Calculated properties

amorphous Hf$_{33.33}$O$_{66.67}$, sodium interstitial (Na$_{i}$)
functional: hybrid DFT (HSE06)
remark: this method failed its lab check; a learned potential made the glass; the carrier often lies away from the defect
CTL standard deviation across sites, (+1/0), relative to E$_{VBM}$: 0.21 eV

amorphous Si2N2O, O vacancy
functional: hybrid DFT (HSE06)
remark: this method failed its lab check in oxides; a learned potential made the glass
CTL standard deviation across sites, (+2/+1), relative to E$_{VBM}$: 0.90 eV
CTL standard deviation across sites, (+1/0), relative to E$_{VBM}$: 0.62 eV
CTL standard deviation across sites, (+2/0), relative to E$_{VBM}$: 0.65 eV

amorphous N$_{18.18}$O$_{45.45}$Si$_{36.36}$, substitutional germanium impurity at the silicon site (Ge$_{Si}$)
functional: hybrid DFT (HSE06)
remark: this method failed its lab check in oxides; a learned potential made the glass; HSE06 spreads holes too much in silica; the carrier often lies away from the defect
CTL standard deviation across sites, (+1/0), relative to E$_{VBM}$: 0.12 eV

amorphous O$_{66.67}$Si$_{33.33}$, substitutional manganese impurity at the silicon site (Mn$_{Si}$)
functional: hybrid DFT (HSE06)
remark: this method failed its lab check; a learned potential made the glass; HSE06 spreads holes too much in silica
CTL standard deviation across sites, (+1/0), relative to E$_{VBM}$: 0.22 eV
CTL standard deviation across sites, (0/-1), relative to E$_{VBM}$: 0.23 eV
CTL standard deviation across sites, (-1/-2), relative to E$_{VBM}$: 0.29 eV

amorphous O$_{66.67}$Zr$_{33.33}$, substitutional aluminum impurity at the zirconium site (Al$_{Zr}$)
functional: hybrid DFT (HSE06)
remark: this method failed its lab check; a learned potential made the glass
CTL standard deviation across sites, (0/-1), relative to E$_{VBM}$: 0.22 eV

amorphous In$_{40}$O$_{60}$, copper interstitial (Cu$_{i}$)
functional: hybrid DFT (HSE06)
remark: this method failed its lab check; a learned potential made the glass
CTL standard deviation across sites, (+3/+2), relative to E$_{VBM}$: 0.08 eV

amorphous InGaZnO4, Al substituting for In
functional: hybrid DFT (HSE06)
remark: this method failed its lab check; a learned potential made the glass; the carrier often lies away from the defect
CTL standard deviation across sites, (+1/0), relative to E$_{VBM}$: 0.33 eV

amorphous O$_{66.67}$Si$_{16.67}$Zr$_{16.67}$, substitutional carbon impurity at the oxygen site (C$_{O}$)
functional: hybrid DFT (HSE06)
remark: this method failed its lab check; a learned potential made the glass
CTL standard deviation across sites, (0/-2), relative to E$_{VBM}$: 0.39 eV
CTL standard deviation across sites, (+1/-2), relative to E$_{VBM}$: 0.36 eV